Simulation summary

Sc6RhZn3 (P21/m) by DFT-r2SCAN => magnetic moment per atom 0.1 μB per atom